* SrNiSb (P63/mmc): r²SCAN+rVV10 interband ε2 (0.5 eV) 4.3, interband ε2 (0.75 eV) 29, interband ε2 (1 eV) 11, interband ε2 (1.25 eV) 12, interband ε2 (1.5 eV) 8.7, interband ε2 (2 eV) 8.2